{"formula": "monoclinic Zn₃In₂F₈", "sg": "C2/m, no. 12", "case": "free carriers (electrons)", "xc": "HSE06+SOC", "S (600 K, doping 1e+18 cm⁻³) [uV/K]": -680, "S (600 K, doping 1e+19 cm⁻³) [uV/K]": -482, "S (600 K, doping 1e+20 cm⁻³) [uV/K]": -288, "S (600 K, doping 1e+21 cm⁻³) [uV/K]": -117}
{"formula": "Pt6Al8Si", "sg": "R-3", "xc": "DFT (r2SCAN)", "N(E) within ~0.4 eV of EF [states/eV per atom]": 0.170}